chalcopyrite copper gallium selenide | HISS | theoretical bandgap energy Eg from HISS: 1.88 eV | theoretical HISS minimum direct gap minus fundamental gap: 0.00 eV [observed: band gap = 1.66 eV (chalcopyrite)]
orthorhombic CsAu2As (Pnma) | HISS | theoretical bandgap energy Eg from HISS: 2.37 eV | theoretical HISS minimum direct gap minus fundamental gap: 0.02 eV
rhombohedral NaEuO2 (R-3m) | HISS | theoretical bandgap energy Eg from HISS: 4.74 eV | theoretical HISS minimum direct gap minus fundamental gap: 0.41 eV